DFT-PBEsol run on Ca1 S2 Ti1 (space group R-3m, no. 166) finished: cell volume V (hexagonal axes, Z = 3) = 212.4 Å³
PET-OMAD-S (machine-learned potential) run on Al3 Pt1 Ru2 (space group Cmmm, no. 65) finished: cell volume V (12 atoms) = 160.3 Å³
DFT-PBEsol run on SrWO4 (space group Cmc21) finished: cell volume V (24 atoms) = 322.6 Å³
r2SCAN+rVV10+SOC run on Cd1 P1 Rb1 (space group P6_3/mmc, no. 194) finished: cell volume V = 176.2 Å³, number of formula units Z = 2
PBE+D3(BJ) run on Sn2VTe3S2Se (space group P3m1) finished: cell volume V (Z = 1) = 223.6 Å³, volume per atom = 24.84 Å³
DFT-r2SCAN run on Al2 Au2 Ga1 Ni1 Ti3 (space group Amm2, no. 38) finished: cell volume V = 280.2 Å³, number of formula units Z = 2
SevenNet-0 (machine-learned potential) run on Ag1 Ni1 Pd1 Sn2 (space group P3m1, no. 156) finished: cell volume V (5 atoms) = 94.94 Å³
DFT-r2SCAN run on w-AlN finished: cell volume V = 41.54 Å³, number of formula units Z = 2
DFT-r2SCAN run on Gd1 H6 Na1 Rb2 (space group Fm-3m, no. 225) finished: cell volume V (Z = 4) = 750.8 Å³, volume per atom = 18.77 Å³
DFT-r2SCAN run on Hf1 O3 Rb2 (space group Cmc2_1, no. 36) finished: cell volume V = 553.9 Å³, number of atoms in the cell = 24, volume per atom = 23.08 Å³
r2SCAN+U run on F7 Ir1 Ni1 (space group Imma, no. 74) finished: cell volume V (Z = 4) = 521.6 Å³
DFT-r2SCAN run on Ca1 Cu1 O7 V2 (space group P2/c, no. 13) finished: cell volume V = 906.2 Å³, number of formula units Z = 6
DFT-HSE06 run on SrBi2O4 (space group C2/m) finished: cell volume V = 565.0 Å³, number of formula units Z = 4
DFT-r2SCAN run on turquoise (CuAl6(PO4)4(OH)8·4H2O) finished: cell volume V (Z = 1) = 458.1 Å³
DFT-r2SCAN run on Ag16 Ge8 Hg1 Mg7 O32 (space group I-4, no. 82) finished: cell volume V = 1782 Å³, number of formula units Z = 2, volume per atom = 13.92 Å³
MS1 run on Pd1 Si1 (space group P4/nmm, no. 129) finished: cell volume V (Z = 2) = 55.93 Å³
DFT-r2SCAN run on rutile-type IrO2 finished: cell volume V (6 atoms) = 63.66 Å³
PET-OMAD-S (machine-learned potential) run on H1 Na1 (space group Fm-3m, no. 225) finished: cell volume V (8 atoms) = 110.3 Å³
SevenNet-0+D3(BJ) (machine-learned potential) run on anatase HfO2 (space group I41/amd) finished: cell volume V (Z = 4) = 168.6 Å³
DFT-PBEsol run on Ga1 Nb1 O4 (space group Cmmm, no. 65) finished: cell volume V (12 atoms) = 130.6 Å³
DFT-PBEsol run on ordered Ge0.125Si0.875 (space group R3, no. 146) finished: cell volume V (hexagonal axes, 24 atoms) = 438.9 Å³, volume per atom = 18.29 Å³
DFT-PBEsol run on Ge1 Pt1 (space group P2_13, no. 198) finished: cell volume V (8 atoms) = 128.5 Å³
r2SCAN+U+rVV10 run on Br2 Cr1 O2 V1 (space group Pmm2, no. 25) finished: cell volume V = 106.4 Å³, number of atoms in the cell = 6, volume per atom = 17.74 Å³
DFT-PBEsol run on MgScCu2Ga2 (space group P-3m1) finished: cell volume V (Z = 1) = 94.22 Å³
WC run on Ag1 Cu3 (space group I4/mmm, no. 139) finished: cell volume V = 102.0 Å³, number of atoms in the cell = 8, volume per atom = 12.75 Å³
PBEsol+D3 run on Sb2 Te1 Zn1 (space group R3m, no. 160) finished: cell volume V (hexagonal axes, Z = 3) = 353.0 Å³, volume per atom = 29.42 Å³
PBE+D3(BJ) run on ordered SnS1.5Se0.5 (space group Cm, no. 8) finished: cell volume V = 279.7 Å³, number of atoms in the cell = 12
r2SCAN+U run on Ba2CuZnMn2F14 (space group C2/c) finished: cell volume V (Z = 4) = 1047 Å³, volume per atom = 13.09 Å³
DFT-r2SCAN run on As1 Ba2 O1 S5 Sc1 (space group I4mm, no. 107) finished: cell volume V (20 atoms) = 437.0 Å³
MACE-MPA-0 (machine-learned potential) run on L12 AuCu3 finished: cell volume V (4 atoms) = 54.39 Å³, volume per atom = 13.60 Å³
DFT-r2SCAN run on Ba1 Mg2 S3 (space group Immm, no. 71) finished: cell volume V (12 atoms) = 277.8 Å³
r2SCAN+U run on Co1 Cu4 O5 (space group C2/c, no. 15) finished: cell volume V = 434.4 Å³, number of atoms in the cell = 40